Computed values

## Eu₂GeS₄ (space group No. 4)
DFT-r2SCAN results
magnetic moment per formula unit: 14.0 μB

## Re₅Fe (space group No. 65)
DFT-r2SCAN results
remark: doubtful: two programs disagree under PBEsol; another spin order may be lower
magnetic moment: 2.14 μB/formula unit

## PtGe₂ (platinum digermanide) (space group No. 225)
DFT-r2SCAN results
total magnetic moment: 0.00 μB/formula unit

## Ho₂AgO₄ (space group No. 64)
DFT-r2SCAN results
remark: 4f moments left out
total spin moment: 0.00 μB per formula unit

## Cs₃ReH₆ (space group No. 225)
SCAN results
remark: another spin order may be lower
net magnetic moment: 2.0 μB per formula unit

## Ba₄Nb₃O₁₀ (space group No. 139)
DFT-r2SCAN results
total magnetic moment per formula unit: 0.00 μ_B

## VO₂ (vanadium dioxide) (space group No. 87)
DFT-PBE results
remark: other calculations of this phase find no net moment
net magnetic moment: 1.00 μB per formula unit

## WZ indium phosphide
DFT-HSE06 results
magnetic moment: 0.00 μB per formula unit

## YZn₈Co₁₅S₃₂ (space group No. 166)
DFT-r2SCAN results
net moment: 0.00 μB/formula unit

## AcTe₃S (space group No. 129)
vdW-DF-cx results
total magnetic moment per formula unit: 0.00 μ_B

## Sc₃V₁₁C₁₂ (space group No. 12)
DFT-r2SCAN results
magnetic moment: 0.00 μB/formula unit

## MgTeO₄ (space group No. 65)
r²SCAN+rVV10 results
total spin moment: 0.00 μB per formula unit

## CaTiBr6 (space group P312)
rev-vdW-DF2 results
magnetic moment: 0.00 μB/formula unit

## ScFeRu₂ (space group No. 225)
DFT-r2SCAN results
magnetic moment per formula unit: 0.00 μB

## AcScNpO6 (space group P-31c)
r²SCAN+U results
magnetic moment per formula unit: 1.00 μB

## InCr₄Se₈ (space group No. 216)
DFT-r2SCAN results
magnetic moment per formula unit: 11.00 μB